{"compound": "ScSiSe₃", "space_group": "R3̄", "system": "n-type carriers", "method": "HSE06 with spin–orbit coupling", "Seebeck coefficient at 600 K and a carrier concentration of 1e+18 cm⁻³ [μV/K]": -680, "Seebeck coefficient at 600 K and a carrier concentration of 1e+19 cm⁻³ [μV/K]": -482, "Seebeck coefficient at 600 K and a carrier concentration of 1e+20 cm⁻³ [μV/K]": -284, "Seebeck coefficient at 600 K and a carrier concentration of 1e+21 cm⁻³ [μV/K]": -104}
{"compound": "TaSe₃", "space_group": "P2₁/m", "system": "n-type carriers", "method": "HSE06 with spin–orbit coupling", "Seebeck coefficient at 600 K and a carrier concentration of 1e+18 cm⁻³ [μV/K]": 16, "Seebeck coefficient at 600 K and a carrier concentration of 1e+19 cm⁻³ [μV/K]": 12, "Seebeck coefficient at 600 K and a carrier concentration of 1e+20 cm⁻³ [μV/K]": -31, "Seebeck coefficient at 600 K and a carrier concentration of 1e+21 cm⁻³ [μV/K]": -16}
{"compound": "Zn3BeTe4", "space_group": "P-43m", "system": "electrons", "method": "HSE06 with spin–orbit coupling", "Seebeck coefficient at 600 K and a carrier concentration of 1e+18 cm⁻³ [μV/K]": -609, "Seebeck coefficient at 600 K and a carrier concentration of 1e+19 cm⁻³ [μV/K]": -413, "Seebeck coefficient at 600 K and a carrier concentration of 1e+20 cm⁻³ [μV/K]": -232, "Seebeck coefficient at 600 K and a carrier concentration of 1e+21 cm⁻³ [μV/K]": -103}
{"compound": "natroxalate (Na₂C₂O₄)", "system": "n-type carriers", "method": "HSE06 with spin–orbit coupling", "Seebeck coefficient at 600 K and a carrier concentration of 1e+18 cm⁻³ [μV/K]": -708, "Seebeck coefficient at 600 K and a carrier concentration of 1e+19 cm⁻³ [μV/K]": -510, "Seebeck coefficient at 600 K and a carrier concentration of 1e+20 cm⁻³ [μV/K]": -314, "Seebeck coefficient at 600 K and a carrier concentration of 1e+21 cm⁻³ [μV/K]": -132}
{"compound": "Ti3Sn2O10", "space_group": "Cmm2", "system": "holes", "method": "HSE06 with spin–orbit coupling", "Seebeck coefficient at 600 K and a carrier concentration of 1e+18 cm⁻³ [μV/K]": 651, "Seebeck coefficient at 600 K and a carrier concentration of 1e+19 cm⁻³ [μV/K]": 453, "Seebeck coefficient at 600 K and a carrier concentration of 1e+20 cm⁻³ [μV/K]": 259, "Seebeck coefficient at 600 K and a carrier concentration of 1e+21 cm⁻³ [μV/K]": 96}
{"compound": "GaAl₃O₆", "space_group": "P1̄", "system": "holes", "method": "HSE06 with spin–orbit coupling", "Seebeck coefficient at 600 K and a carrier concentration of 1e+18 cm⁻³ [μV/K]": 757, "Seebeck coefficient at 600 K and a carrier concentration of 1e+19 cm⁻³ [μV/K]": 558, "Seebeck coefficient at 600 K and a carrier concentration of 1e+20 cm⁻³ [μV/K]": 361, "Seebeck coefficient at 600 K and a carrier concentration of 1e+21 cm⁻³ [μV/K]": 171}
{"compound": "AgBi₂InS₅", "space_group": "Cmc2₁", "system": "n-type carriers", "method": "HSE06 with spin–orbit coupling", "Seebeck coefficient at 600 K and a carrier concentration of 1e+18 cm⁻³ [μV/K]": -581, "Seebeck coefficient at 600 K and a carrier concentration of 1e+19 cm⁻³ [μV/K]": -384, "Seebeck coefficient at 600 K and a carrier concentration of 1e+20 cm⁻³ [μV/K]": -200, "Seebeck coefficient at 600 K and a carrier concentration of 1e+21 cm⁻³ [μV/K]": -78}
{"compound": "BiNbO₄", "space_group": "C2/c", "system": "holes", "method": "r2SCAN with spin–orbit coupling", "Seebeck coefficient at 600 K and a carrier concentration of 1e+18 cm⁻³ [μV/K]": 695, "Seebeck coefficient at 600 K and a carrier concentration of 1e+19 cm⁻³ [μV/K]": 497, "Seebeck coefficient at 600 K and a carrier concentration of 1e+20 cm⁻³ [μV/K]": 302, "Seebeck coefficient at 600 K and a carrier concentration of 1e+21 cm⁻³ [μV/K]": 119}
{"compound": "B₄C", "space_group": "Cm", "system": "holes", "method": "HSE06 with spin–orbit coupling", "Seebeck coefficient at 600 K and a carrier concentration of 1e+18 cm⁻³ [μV/K]": 527, "Seebeck coefficient at 600 K and a carrier concentration of 1e+19 cm⁻³ [μV/K]": 331, "Seebeck coefficient at 600 K and a carrier concentration of 1e+20 cm⁻³ [μV/K]": 154, "Seebeck coefficient at 600 K and a carrier concentration of 1e+21 cm⁻³ [μV/K]": 98}
{"compound": "HgCdS₂", "space_group": "R3m", "system": "holes", "method": "r2SCAN with spin–orbit coupling", "remark": "The undoped crystal's own electrons and holes change the coefficient by 10 μV/K or more up to 10¹⁸ per cm³ at 600 K and up to 10¹⁹ at 900 K, and the second set's often at heavier doping and lower temperature too. Those values, of which some even have their sign reversed, hang on the gap, and on giving electrons and holes the same relaxation time. r2SCAN usually makes a gap too narrow. HSE06 gives these bands a gap of 1.11 eV", "Seebeck coefficient at 600 K and a carrier concentration of 1e+18 cm⁻³ [μV/K]": 536, "Seebeck coefficient at 600 K and a carrier concentration of 1e+19 cm⁻³ [μV/K]": 467, "Seebeck coefficient at 600 K and a carrier concentration of 1e+20 cm⁻³ [μV/K]": 276, "Seebeck coefficient at 600 K and a carrier concentration of 1e+21 cm⁻³ [μV/K]": 110}
{"compound": "Pb₃SnTe₄", "space_group": "P4/mmm", "system": "holes", "method": "HSE06 with spin–orbit coupling", "Seebeck coefficient at 600 K and a carrier concentration of 1e+18 cm⁻³ [μV/K]": -12, "Seebeck coefficient at 600 K and a carrier concentration of 1e+19 cm⁻³ [μV/K]": 128, "Seebeck coefficient at 600 K and a carrier concentration of 1e+20 cm⁻³ [μV/K]": 165, "Seebeck coefficient at 600 K and a carrier concentration of 1e+21 cm⁻³ [μV/K]": 73}
{"compound": "Ca₄PtO₆", "space_group": "R3̄c", "system": "holes", "method": "r2SCAN with spin–orbit coupling", "remark": "The holes are so heavy that they may hop rather than move in bands, which the calculation assumes", "Seebeck coefficient at 600 K and a carrier concentration of 1e+18 cm⁻³ [μV/K]": 813, "Seebeck coefficient at 600 K and a carrier concentration of 1e+19 cm⁻³ [μV/K]": 615, "Seebeck coefficient at 600 K and a carrier concentration of 1e+20 cm⁻³ [μV/K]": 416, "Seebeck coefficient at 600 K and a carrier concentration of 1e+21 cm⁻³ [μV/K]": 215}
{"compound": "Mg₄GeSi", "space_group": "P4/mmm", "system": "n-type carriers", "method": "HSE06 with spin–orbit coupling", "Seebeck coefficient at 600 K and a carrier concentration of 1e+18 cm⁻³ [μV/K]": -250, "Seebeck coefficient at 600 K and a carrier concentration of 1e+19 cm⁻³ [μV/K]": -272, "Seebeck coefficient at 600 K and a carrier concentration of 1e+20 cm⁻³ [μV/K]": -140}
{"compound": "YSc(BO₃)₂", "space_group": "R3̄", "system": "n-type carriers", "method": "r2SCAN with spin–orbit coupling", "Seebeck coefficient at 600 K and a carrier concentration of 1e+18 cm⁻³ [μV/K]": -751, "Seebeck coefficient at 600 K and a carrier concentration of 1e+19 cm⁻³ [μV/K]": -553, "Seebeck coefficient at 600 K and a carrier concentration of 1e+20 cm⁻³ [μV/K]": -356, "Seebeck coefficient at 600 K and a carrier concentration of 1e+21 cm⁻³ [μV/K]": -167}
{"compound": "berlinite (AlPO₄)", "system": "n-type carriers", "method": "HSE06 with spin–orbit coupling", "Seebeck coefficient at 600 K and a carrier concentration of 1e+18 cm⁻³ [μV/K]": -496, "Seebeck coefficient at 600 K and a carrier concentration of 1e+19 cm⁻³ [μV/K]": -300, "Seebeck coefficient at 600 K and a carrier concentration of 1e+20 cm⁻³ [μV/K]": -126}
{"compound": "Mg₃CdS₄", "space_group": "P4̄3m", "system": "n-type carriers", "method": "HSE06 with spin–orbit coupling", "Seebeck coefficient at 600 K and a carrier concentration of 1e+18 cm⁻³ [μV/K]": -406, "Seebeck coefficient at 600 K and a carrier concentration of 1e+19 cm⁻³ [μV/K]": -216, "Seebeck coefficient at 600 K and a carrier concentration of 1e+20 cm⁻³ [μV/K]": -72}
{"compound": "CuPtPS₂", "space_group": "Cmc2₁", "system": "holes", "method": "HSE06 with spin–orbit coupling", "Seebeck coefficient at 600 K and a carrier concentration of 1e+18 cm⁻³ [μV/K]": 494, "Seebeck coefficient at 600 K and a carrier concentration of 1e+19 cm⁻³ [μV/K]": 302, "Seebeck coefficient at 600 K and a carrier concentration of 1e+20 cm⁻³ [μV/K]": 127, "Seebeck coefficient at 600 K and a carrier concentration of 1e+21 cm⁻³ [μV/K]": 44}
{"compound": "luzonite Cu₃AsS₄", "system": "holes", "method": "HSE06 with spin–orbit coupling", "Seebeck coefficient at 600 K and a carrier concentration of 1e+18 cm⁻³ [μV/K]": 661, "Seebeck coefficient at 600 K and a carrier concentration of 1e+19 cm⁻³ [μV/K]": 477, "Seebeck coefficient at 600 K and a carrier concentration of 1e+20 cm⁻³ [μV/K]": 282, "Seebeck coefficient at 600 K and a carrier concentration of 1e+21 cm⁻³ [μV/K]": 111}
{"compound": "BaZrWO₆", "space_group": "P3̄1c", "system": "n-type carriers", "method": "HSE06 with spin–orbit coupling", "Seebeck coefficient at 600 K and a carrier concentration of 1e+18 cm⁻³ [μV/K]": -781, "Seebeck coefficient at 600 K and a carrier concentration of 1e+19 cm⁻³ [μV/K]": -583, "Seebeck coefficient at 600 K and a carrier concentration of 1e+20 cm⁻³ [μV/K]": -384, "Seebeck coefficient at 600 K and a carrier concentration of 1e+21 cm⁻³ [μV/K]": -186}
{"compound": "Y₃CuO₆", "space_group": "P1̄", "system": "n-type carriers", "method": "r2SCAN with spin–orbit coupling", "remark": "The undoped crystal's own electrons and holes change the coefficient by 10 μV/K or more up to 10¹⁹ per cm³ at 900 K, and the second set's often at heavier doping and lower temperature too. Those values hang on the gap, and on giving electrons and holes the same relaxation time. r2SCAN usually makes a gap too narrow. HSE06 gives these bands a gap of 2.26 eV", "Seebeck coefficient at 600 K and a carrier concentration of 1e+18 cm⁻³ [μV/K]": -714, "Seebeck coefficient at 600 K and a carrier concentration of 1e+19 cm⁻³ [μV/K]": -516, "Seebeck coefficient at 600 K and a carrier concentration of 1e+20 cm⁻³ [μV/K]": -320, "Seebeck coefficient at 600 K and a carrier concentration of 1e+21 cm⁻³ [μV/K]": -134}
{"compound": "Ru2Ge3", "space_group": "P-4c2", "system": "holes", "method": "r2SCAN with spin–orbit coupling", "remark": "The undoped crystal's own electrons and holes change the coefficient by 10 μV/K or more up to 10¹⁸ per cm³ at 600 K and up to 10¹⁹ at 900 K, and the second set's often at heavier doping and lower temperature too. Those values hang on the gap, and on giving electrons and holes the same relaxation time. HSE06 gives these bands a gap of 0.78 eV", "Seebeck coefficient at 600 K and a carrier concentration of 1e+18 cm⁻³ [μV/K]": 344, "Seebeck coefficient at 600 K and a carrier concentration of 1e+19 cm⁻³ [μV/K]": 246, "Seebeck coefficient at 600 K and a carrier concentration of 1e+20 cm⁻³ [μV/K]": 92}
{"compound": "Rb₂NiF₆", "space_group": "Fm3̄m", "system": "n-type carriers", "method": "r2SCAN+U with spin–orbit coupling", "remark": "The electrons are so heavy that they may hop rather than move in bands, which the calculation assumes", "Seebeck coefficient at 600 K and a carrier concentration of 1e+18 cm⁻³ [μV/K]": -807, "Seebeck coefficient at 600 K and a carrier concentration of 1e+19 cm⁻³ [μV/K]": -608, "Seebeck coefficient at 600 K and a carrier concentration of 1e+20 cm⁻³ [μV/K]": -410, "Seebeck coefficient at 600 K and a carrier concentration of 1e+21 cm⁻³ [μV/K]": -212}
{"compound": "LaAg₅F₈", "space_group": "I4̄m2", "system": "holes", "method": "HSE06 with spin–orbit coupling", "remark": "The holes are so heavy that they may hop rather than move in bands, which the calculation assumes", "Seebeck coefficient at 600 K and a carrier concentration of 1e+18 cm⁻³ [μV/K]": 802, "Seebeck coefficient at 600 K and a carrier concentration of 1e+19 cm⁻³ [μV/K]": 604, "Seebeck coefficient at 600 K and a carrier concentration of 1e+20 cm⁻³ [μV/K]": 405, "Seebeck coefficient at 600 K and a carrier concentration of 1e+21 cm⁻³ [μV/K]": 204}
{"compound": "Sr₂AgCuO₄", "space_group": "P4/mmm", "system": "n-type carriers", "method": "r2SCAN with spin–orbit coupling", "remark": "The undoped crystal's own electrons and holes change the coefficient by 10 μV/K or more up to 10²¹ per cm³ at 300 K, up to 10²¹ at 600 K and up to 10²¹ at 900 K, and the second set's often at heavier doping and lower temperature too. Those values, of which some even have their sign reversed, hang on the overlap, and on giving electrons and holes the same relaxation time. r2SCAN can close a real gap. HSE06 gives these bands no gap", "Seebeck coefficient at 600 K and a carrier concentration of 1e+18 cm⁻³ [μV/K]": 13, "Seebeck coefficient at 600 K and a carrier concentration of 1e+19 cm⁻³ [μV/K]": 13, "Seebeck coefficient at 600 K and a carrier concentration of 1e+20 cm⁻³ [μV/K]": 13, "Seebeck coefficient at 600 K and a carrier concentration of 1e+21 cm⁻³ [μV/K]": 16}